DFT results

[DFT (PBEsol)] rocksalt indium monophosphide (#225): cell volume V (8 atoms) = 161.7 Å³
[r2SCAN meta-GGA] LaMn2Si2 (lanthanum manganese silicide) (#139): cell volume V = 184.9 Å³, number of formula units Z = 2
[r²SCAN+rVV10] LiGdAg8Cd2Ge4Te8Se8 (#5): cell volume V (64 atoms) = 1836 Å³
[r2SCAN meta-GGA] MnFe3Al6 (Amm2) (remark: doubtful): cell volume V (20 atoms) = 256.7 Å³
[PBE+D3(BJ)] magnesium titanium trioxide (#99): cell volume V = 62.31 Å³, number of formula units Z = 1
[PET-OMat-S (machine-learned potential)] TiWZn6 intermetallic (#123): cell volume V (8 atoms) = 117.7 Å³
[AM05] BaSrZr2O6 (barium strontium zirconium oxide) (#25): cell volume V = 144.6 Å³, number of atoms in the cell = 10
[r²SCANh] beta-NaFeO2-type lithium gallium disulfide: cell volume V (Z = 4) = 320.6 Å³
[r²SCAN+rVV10] indium sesquitelluride (#44): cell volume V = 360.3 Å³, number of formula units Z = 2, volume per atom = 36.03 Å³
[r²SCAN+rVV10] Cs2HfBr4F2 (#139): cell volume V = 580.9 Å³, number of atoms in the cell = 18, volume per atom = 32.27 Å³
[r2SCAN meta-GGA] Sr2Ir3PtAs4 (strontium iridium platinum arsenide) (#115): cell volume V = 191.2 Å³, number of formula units Z = 1
[DFT (PBEsol)] Zr2TiGa3 intermetallic (#123): cell volume V (Z = 1) = 104.1 Å³, volume per atom = 17.35 Å³